monoclinic ordered Cd0.5Hg0.5S0.75Se0.25 (Pm) by TASK -> mean electron effective mass 0.13 m_e
C14H9I (Pnma), at 1.5 GPa by LDA (remark: doubtful) -> mean electron effective mass 1.63 m_e
monoclinic In2S3 (Cc), -1.5% uniaxial strain parallel to [010] by HSE06 -> mean electron effective mass 0.24 m_e
tetragonal Ag2CdGeTe4 (I-42m) by HSE06 -> mean electron effective mass 0.07 m_e
rhombohedral Cl2CuK (R-3m) by r²SCAN+rVV10 -> mean electron effective mass 0.66 m_e
monoclinic BaBr6Zr (C2/m) by r²SCAN+rVV10 -> mean electron effective mass 1.90 m_e
tetragonal Ag5F8Sc (I-4) by r²SCAN -> mean electron effective mass 0.50 m_e
monoclinic BaGa4Se7 (Pc) by r²SCAN+rVV10 -> mean electron effective mass 0.24 m_e
monoclinic Bi3FeMo2O12 by r²SCAN+U -> mean electron effective mass 5.90 m_e
orthorhombic C2Cl4N3P (Cmcm), under an applied pressure of 2 GPa by rVV10 (remark: doubtful) -> mean electron effective mass 2.72 m_e
orthorhombic Ba6Ge2Sn (Immm) by r²SCAN -> mean electron effective mass 1.00 m_e
SrCa3Po4 (Pm-3m), +0.5% biaxial strain in the (110) plane by PBEsol -> mean electron effective mass 0.33 m_e
HgZn3S4 (P3m1), +2% biaxial strain in the (0001) plane by GLLB-SC -> mean electron effective mass 0.16 m_e
monoclinic ordered LiSn0.5Ge0.5S2 (Cm) by LAK -> mean electron effective mass 0.59 m_e
orthorhombic In2O5Si (Pnnm) by r²SCAN -> mean electron effective mass 0.36 m_e
MgSbSe3 (R-3) by rev-vdW-DF2 (remark: doubtful) -> mean electron effective mass 0.50 m_e
AuTeO4 (C2/m) by r²SCAN -> mean electron effective mass 1.40 m_e
hexagonal S2Zr (P6_3mc) by r²SCAN+rVV10 -> mean electron effective mass 0.78 m_e
monoclinic LiS4TaTl2 (C2) by r²SCAN+rVV10 -> mean electron effective mass 0.87 m_e
SnHg2ZnTe4 (R3m) by r²SCAN -> mean electron effective mass 0.10 m_e
triclinic CsH7P4 (P1) by r²SCAN -> mean electron effective mass 0.68 m_e
SrTiV2O8 (C2/m) by r²SCAN -> mean electron effective mass 1.30 m_e
Mg3HfTi2N6 (C2/m) by LAK (remark: doubtful) -> mean electron effective mass 0.48 m_e
monoclinic Ag2Cl4CsTl (P2/m) by AK13 (remark: doubtful) -> mean electron effective mass 0.67 m_e